Calculated properties

Ba3 Cl1 N5 O1 Si3 (space group Cc) by r²SCAN => energy above hull 35 meV/atom, cohesive energy 5.48 eV/atom, density 4.73 g/cm³
Mn2 O16 Ta4 Zn3 (space group P1) by r²SCAN => volume 11.5 Å³/atom
Bi1 Sb3 Te3 (space group R-3m) by HSE => calculated band gap with spin-orbit coupling 0.00 eV
TlTa3O8F2 (space group Cmmm) by HSE => formation energy -2.50 eV/atom
Cu1 Se1 Tl1 (space group P4/nmm), neutral F_i, pure-element reservoirs, 24-atom supercell by rev-vdW-DF2 => formation energy -3.02 eV
ceria (CeO2), C_O by r2SCAN with HSE06 band edges (remark: further charges may be stable) => emission width at 300 K (hole capture at charge -1) 0.43 eV
Ca3TeO6 (space group P21/c), electrons by HSE06+SOC => highest power factor over relaxation time (with a coefficient of at least 100 microvolt per K, 300 K) 3.1 ×10¹⁰ W/(m K² s), highest power factor over relaxation time (with a coefficient of at least 100 microvolt per K, 600 K) 11 ×10¹⁰ W/(m K² s)
Co5 Ir5 W2 (space group Pmma), 2/2 superlattice by GGA-PBEsol (remark: doubtful) => largest spin moment on one atom 0.786 μB